First-principles data

Fm-3m ZrC(100) grown on F-43m CdSe(110) | r2SCAN+rVV10 | shortest nearest-neighbor distance across the interface: 2.32 Å | interface dipole potential step ΔV: -0.96 eV
Be1 Mg1 P4 Si2 (I-4) | MS0 | formation energy per atom: -0.45 eV atom⁻¹
CsTlCuCl6 (C2) | r2SCAN+rVV10 | magnitude of the Cu spin magnetic moment with spin-orbit coupling: 0.58 μ_B | net spin moment μ_S from a spin-orbit calculation: 1.00 μB per formula unit
Y4O4Se3 (Amm2) | r²SCAN (remark: without LO-TO splitting) | highest-frequency Γ mode without LO–TO splitting: 527 cm-1
Cd5ZnSe2Te4 (P3m1), neutral Cd-on-Zn antisite, 48-atom cell | GGA-PBEsol | calculated widest band gap in the vicinity of the Fermi level: 0.270 eV | calculated energy of the lowest unoccupied state relative to the highest occupied state: 0.270 eV
HgC4N2H4Cl2 (C2/m) | r2SCAN+rVV10 shifted to the HSE06 gap | long-wavelength refractive index: 1.88 | electronic contribution to the dielectric constant: 3.53 | refractive index at a wavelength of 589 nm: 1.93 | birefringence Δn at long wavelengths: 0.236 | birefringence value (Δn) at λ = 589 nm: 0.266 | V_d: 23
Ca2PdAg (P4/mmm) | r²SCAN | bulk modulus B_0: 49 GPa
sodium magnesium copper hydride (Na2MgCuH5) (Cmc21) | r²SCAN | calculated band-gap energy: 2.75 eV
Ga2Se3 (gallium sesquiselenide) (Pnma), at the lattice parameters of Sb2Se3 | HSE | calculated minimum direct energy gap: 1.488 eV; vs experimental value: unstrained Ga2Se3 (α, sphalerite, F-43m): smallest direct gap = 2.1 eV
silver indium iodide (AgInI4) (I-4) | r2SCAN+rVV10 shifted to the HSE06 gap | long-wavelength refractive index: 2.14 | electronic contribution to the dielectric constant: 4.57 | refractive index at a wavelength of 589 nm: 2.26 | birefringence Δn at long wavelengths: 0.007 | birefringence value (Δn) at λ = 589 nm: 0.003 | V_d: 10
manganese cobalt germanide (MnCoGe) (Pnma) | r²SCAN | ρ_calc: 7.95 g/cc | signed distance to the hull of all other phases (positive above): 22 meV/atom | cohesive energy (E_coh): 4.15 eV atom⁻¹ | DOS(E_F): 0.16 per eV per atom
Ba-Zn-Au compound Ba2ZnAu (P3m1) | MACE-MPA-0 (machine-learned potential) | lowest zone-centre optic mode frequency (negative when imaginary): 27.57 cm-1